Calculated properties

[DFT (r2SCAN)] cubic CuZn7 intermetallic (Fm-3m, No. 225): interband ε2 at 0.5 eV = 26, interband ε2 at 0.75 eV = 37, interband ε2 at 1 eV = 62, interband ε2 at 1.25 eV = 49, interband ε2 at 1.5 eV = 33, interband ε2 at 2 eV = 13
[r2SCAN+rVV10] orthorhombic yttrium ruthenium telluride Y5Ru2Te2 (Cmce, No. 64): electron occupation of the 5p subshell per tellurium atom = 4.6, tellurium 5p band centre (filled states only, Fermi level at zero) = -4.06 eV
[r2SCAN+U] orthorhombic Np2K3O5F2 (Cmcm, No. 63): electron occupation of the 2p subshell per oxygen atom = 4.7, band center ε_2p − E_VBM of occupied O states = -2.93 eV, electron occupation of the 2p subshell per fluorine atom = 5.6, band center ε_2p − E_VBM of occupied F states = -4.64 eV
[DFT (r2SCAN)] monoclinic Au8Ge2Bi (C2/m, No. 12): mean atomic volume = 20.1 Å³ per atom
[r2SCAN+rVV10] Fm-3m PtIn2(110) on C2/m Pt3Si(10-1): interface separation energy = 2.48 J m-2, minimum interfacial distance = 2.30 Å, work function difference (PtIn2 minus Pt3Si) = -0.751 eV
[DFT (r2SCAN)] hexagonal BaMgAg intermetallic (P-62m, No. 189) (remark: metallic, and in good metals electrons carry most of the heat): K/μ = 3.55, longitudinal wave speed cL = 2.80 km/s, transverse sound velocity = 1.27 km/s, average sound speed v_avg = 1.43 km/s, T_Debye = 135 K, lower limit of lattice thermal conductivity = 0.30 W/m-K
[DFT (r2SCAN)] orthorhombic La2Rh4Zn3 intermetallic (Cmce, No. 64): mean interband ε″ (800–2500 nm) = 43
[r2SCAN shifted to the HSE06 gap] monoclinic calcium copper chromium sulfide CaCuCrS3 (P2_1/m, No. 11): theoretical E_onset − Eg = 0.33 eV, absorption threshold for vertical transitions at α = 10 μm⁻¹ = 2.50 eV, 589 nm absorption coefficient due to k-conserving transitions = 3.9 per μm, limiting efficiency of a 0.5-micrometre-thick solar cell based on the direct absorption spectrum = 24.0 %